DFT results

r2SCAN+SOC run on Cs3RbAu2P2 [#6] finished: volume of the unit cell = 274.4 Å³, number of formula units Z = 1
r2SCAN+rVV10 run on TlCrS2 [R-3m] finished: volume of the unit cell (hexagonal axes, Z = 3) = 244.7 Å³, volume per atom = 20.39 Å³
PET-MAD-S 1.6 (machine-learned potential) run on Mo2ZrN3 [#164] finished: volume of the unit cell = 127.7 Å³, number of formula units Z = 2
PET-OMAD-S (machine-learned potential) run on WGe5C6 [#21] finished: volume of the unit cell (24 atoms) = 294.2 Å³
PBEsol run on TiZn5 [P2/m] finished: volume of the unit cell (Z = 1) = 85.20 Å³
SevenNet-0 (machine-learned potential) run on melilite-type strontium magnesium disilicate finished: volume of the unit cell = 342.6 Å³, number of formula units Z = 2, volume per atom = 14.27 Å³
vdW-DF2 run on LiMgZn3Al [R3m] finished: volume of the unit cell (hexagonal axes, Z = 3) = 325.5 Å³
PBEsol run on WMo2N3 [#187] finished: volume of the unit cell (12 atoms) = 117.9 Å³